formula	symmetry	functional	result
C12H12Cu3N8	P-1	r2SCAN+rVV10	hole density-of-states effective mass 2.2 m_e; VB effective density of states at 300 K 8.1e+19 per cm³; energy separation to the next valence band of the same spin 0.45 eV; splitting between the highest spin-up and highest spin-down valence states 0.07 eV
Ge2BrF4	C2, monoclinic	r2SCAN+rVV10	hole density-of-states effective mass 8.3 m_e; VB effective density of states at 300 K 6e+20 per cm³; energy offset between the first and second valence bands 0.16 eV
TaS2Br	Cmcm, orthorhombic	r2SCAN+rVV10	hole density-of-states effective mass 0.69 m_e; VB effective density of states at 300 K 1.4e+19 per cm³; energy offset between the first and second valence bands 0.69 eV